First-principles data

Formula & Symmetry & Theory & Result \\
\hline
SrIn$_2$O$_4$ (strontium indium oxide) & P2$_1$ & PBEsol & cell volume (28 atoms) 428.3 Å³ \\
Zn$_2$GaPN$_4$ & I$\bar{4}$ & PBEsol & cell volume 168.8 Å³; number of atoms in the cell 16 \\
Ra$_2$ZnTeO$_6$ & Fm$\bar{3}$m & r²SCAN & cell volume (40 atoms) 567.6 Å³; volume per atom 14.19 Å³ \\
BaCuAl3 & I4mm & PBEsol & cell volume (10 atoms) 212.9 Å³ \\
CaAl$_2$As$_2$ (calcium aluminum arsenide) & R$\bar{3}$m & PBEsol & cell volume (hexagonal axes) 344.9 Å³; number of atoms in the cell 15 \\
PON & P32 & r²SCAN & cell volume 100.6 Å³; number of atoms in the cell 9 \\
LaPdGa$_2$Ge (lanthanum palladium gallium germanide) & Imm2 & r²SCAN & cell volume 195.7 Å³; number of formula units Z 2; volume per atom 19.57 Å³ \\
Li$_2$GeI$_4$ & Imma & r²SCAN & cell volume (Z = 4) 931.3 Å³; volume per atom 33.26 Å³ \\
Rb$_2$LiAlF$_6$ (rubidium lithium aluminum fluoride) & R$\bar{3}$m & PBE & cell volume (hexagonal axes, 60 atoms) 861.6 Å³ \\
Mg2CdZnTe4 & P-42m & r²SCAN+rVV10 & cell volume 258.4 Å³; number of formula units Z 1; volume per atom 32.30 Å³ \\
Nb$_7$Ge (niobium germanide) & Pm$\bar{3}$ & PBEsol & cell volume (Z = 1) 138.1 Å³ \\
SnSiO4 & P21/c & PBEsol & cell volume 118.2 Å³; number of formula units Z 2; volume per atom 9.847 Å³ \\
Pt$_5$Ni$_4$ intermetallic & C2/m & r²SCAN & cell volume 242.0 Å³; number of formula units Z 2 \\
tetragonal BaC$_2$ & I4/mmm & PET-MAD (a learned potential that was trained on r²SCAN), at its own relaxed structure and not DFT's & cell volume (6 atoms) 139.1 Å³; volume per atom 23.19 Å³ \\
SiC & Pmn2$_1$ & r²SCAN & cell volume (Z = 6) 143.4 Å³; volume per atom 11.95 Å³ \\
Mn$_4$Co$_4$BP$_3$ & Pmn2$_1$ & r²SCAN & cell volume (24 atoms) 261.4 Å³ \\
SrLaIn$_2$As$_3$ (strontium lanthanum indium arsenide) & P3m1 & r²SCAN & cell volume 203.8 Å³; number of atoms in the cell 7; volume per atom 29.12 Å³ \\
La2ScFeO6 & P4/mmm & LDA & cell volume (Z = 1) 116.3 Å³ \\
AlB$_7$As$_8$ & Pmm2 & r²SCAN+D3(BJ) & cell volume (16 atoms) 306.9 Å³ \\
B2 KBr & - & PBE & cell volume 65.41 Å³; number of formula units Z 1 \\
KLuO$_2$ (potassium lutetium oxide) & P6$_3$/mmc & SevenNet-0 (machine-learned potential) & cell volume (Z = 2) 123.8 Å³; volume per atom 15.47 Å³ \\
Cs$_2$HI & P4/mbm & PBE & cell volume (8 atoms) 357.1 Å³; volume per atom 44.63 Å³ \\
Fr$_2$YCuBr$_6$ (francium yttrium copper bromide) & Fm$\bar{3}$m & r²SCAN+rVV10 & cell volume (Z = 4) 1304 Å³ \\
Cd$_3$Ge$_3$S$_2$Se$_2$Te$_2$ & Cm & PBEsol & cell volume (24 atoms) 543.5 Å³ \\
Be$_8$BPO$_6$N$_4$ & P2$_1$ & r²SCAN+rVV10 & cell volume (Z = 2) 279.2 Å³; volume per atom 6.980 Å³ \\
SnCdSTe & R3m & LDA & cell volume (hexagonal axes) 297.3 Å³; number of formula units Z 3; volume per atom 24.77 Å³ \\
HfNb$_2$CN$_2$ & I4mm & r²SCAN & cell volume (Z = 2) 135.6 Å³ \\
CaMgTi$_2$O$_6$ (calcium magnesium titanium oxide) & R3 & r²SCAN & cell volume (hexagonal axes, Z = 3) 332.1 Å³ \\
LaAlSi$_2$S$_6$ & R3 & r²SCAN & cell volume (hexagonal axes) 705.6 Å³; number of formula units Z 3 \\
NiGa intermetallic & P2$_1$3 & r²SCAN & cell volume 97.84 Å³; number of formula units Z 4 \\
NaLi$_3$Sr$_2$Te$_4$ (sodium lithium strontium telluride) & Cm & r²SCAN & cell volume 607.9 Å³; number of atoms in the cell 20 \\
CuNCO & Cmcm & rev-vdW-DF2 & cell volume (16 atoms) 211.1 Å³; volume per atom 13.20 Å³ \\